Computed values

crystal, symmetry, system, functional, result
Co1 Na2 O4 Sr1, No. 82, -, PET-OMat-S+D3(BJ) (machine-learned potential), shear modulus (Hill average) 28.97 GPa; Young's modulus (Hill average) 76.58 GPa; elastic constant C11 181.6 GPa; elastic constant C12 48.96 GPa; elastic constant C13 36.92 GPa; elastic constant C33 83.80 GPa
Cd3 Hg3 S2 Se4, No. 156, -, Stillinger-Weber (force field), shear modulus (Hill average) 26.72 GPa; Young's modulus (Hill average) 69.21 GPa; elastic constant C11 94.30 GPa; elastic constant C12 39.27 GPa; elastic constant C13 35.51 GPa; elastic constant C33 98.17 GPa
Al1 As1 In1 Sb1, No. 156, -, PBEsol, shear modulus (Hill average) 26.27 GPa; Young's modulus (Hill average) 67.85 GPa; elastic constant C11 92.57 GPa; elastic constant C12 39.46 GPa; elastic constant C13 28.37 GPa; elastic constant C33 111.0 GPa
Ba1 Na1 Te3 Y1, No. 63, on the lattice of BaYAgTe3, PBEsol, shear modulus (Hill average) 21.56 GPa; Young's modulus (Hill average) 55.40 GPa; Poisson's ratio (Hill average) 0.284; longitudinal speed of sound in a polycrystal 3.558 km/s; transverse speed of sound in a polycrystal 1.953 km/s
Ag5Ge, R32, -, MACE-MPA-0 (machine-learned potential), shear modulus (Hill average) 18.93 GPa; Young's modulus (Hill average) 52.26 GPa; elastic constant C11 98.63 GPa; elastic constant C12 67.97 GPa; elastic constant C13 52.06 GPa; elastic constant C33 114.6 GPa
C1 Cu1 N1 Se1, No. 160, -, PET-OMAD-S (machine-learned potential), shear modulus (Hill average) 14.18 GPa; Young's modulus (Hill average) 38.56 GPa; elastic constant C11 51.42 GPa; elastic constant C12 28.79 GPa; elastic constant C13 31.46 GPa; elastic constant C33 181.8 GPa
CdAlAsS, R3m, -, MACE-MPA-0+D3(BJ) (machine-learned potential), shear modulus (Hill average) 19.47 GPa; Young's modulus (Hill average) 53.18 GPa; elastic constant C11 97.64 GPa; elastic constant C12 49.91 GPa; elastic constant C13 46.19 GPa; elastic constant C33 113.9 GPa
Au2 Cs1 O4 Rb1, No. 38, -, PBEsol, shear modulus (Hill average) 11.56 GPa; Young's modulus (Hill average) 30.71 GPa; highest zone-centre vibration of the computed cell 599.1 cm⁻¹; energy of mixing from RbAuO2 and CsAuO2 in the Cmcm structure 4.992 meV/atom; Poisson's ratio (Hill average) 0.328; longitudinal speed of sound in a polycrystal 2.723 km/s
Bi1 La1 Na2 S2 Te2, No. 10, -, PBEsol, shear modulus (Hill average) 19.46 GPa; Young's modulus (Hill average) 48.68 GPa; highest zone-centre vibration of the computed cell 217.8 cm⁻¹; Poisson's ratio (Hill average) 0.251; longitudinal speed of sound in a polycrystal 3.390 km/s; transverse speed of sound in a polycrystal 1.956 km/s
dimanganese phosphide, No. 140, -, MACE-MPA-0 (machine-learned potential), shear modulus (Hill average) 70.66 GPa; Young's modulus (Hill average) 185.8 GPa; elastic constant C11 320.1 GPa; elastic constant C12 146.8 GPa; elastic constant C13 99.35 GPa; elastic constant C33 216.1 GPa
Be1 Te2 Zn1, No. 26, -, PET-OMat-S+D3(BJ) (machine-learned potential), shear modulus (Hill average) 29.38 GPa; Young's modulus (Hill average) 74.63 GPa; energy relative to the P-4m2 structure -3.38 meV/atom; Poisson's ratio (Hill average) 0.270; longitudinal speed of sound in a polycrystal 4.115 km/s; transverse speed of sound in a polycrystal 2.309 km/s
Ag2 Pt1 Zn3, No. 123, -, PET-MAD-S 1.6 (machine-learned potential), shear modulus (Hill average) 35.82 GPa; Young's modulus (Hill average) 96.19 GPa; elastic constant C11 163.3 GPa; elastic constant C12 75.11 GPa; elastic constant C13 89.47 GPa; elastic constant C33 104.2 GPa